First-principles data

ScCaNaF6 (P3) by PBEsol, harmonic -> top-to-bottom frequency ratio of the lowest-lying gap in the PBEsol phonon spectrum (1 when there is no gap) 1, phonon zero-point energy (ZPE) with the PBEsol functional 50.0 meV per atom, harmonic lattice entropy at 298 K from PBEsol phonons 202.5 J/(mol K), constant-volume heat capacity at 298 K (PBEsol, harmonic approximation) 192.6 J/(mol K)